formula	symmetry	case	method	result
Cr3Rh3S8	P-1	-	r2SCAN meta-GGA	hull distance 58 meV per atom; cohesion energy 4.38 eV per atom; N(E_F) 0.30 per eV per atom; bare Sommerfeld coefficient 9.9 mJ/(mol K²); mass density 5.21 g/cm^3
ZrTiMn2Co2Ga2	P-4m2	superlattice, 2/2 stacking	PBEsol+DMFT	electronic heat capacity coefficient 109.36 mJ/(mol K²)
ZrTiMn4	F-43m	-	PBEsol+DMFT	electronic heat capacity coefficient 48.750 mJ/(mol K²)
Ag2VO2(AsO4)	P-1	-	r2SCAN meta-GGA	Cv (T = 50 K) 56 J/(mol K); Cv (T = 100 K) 100 J/(mol K); Cv (T = 200 K) 158 J/(mol K); Cv (T = 298 K) 190 J/(mol K); Cv (T = 600 K) 229 J/(mol K); Cv (T = 1000 K) 241 J/(mol K)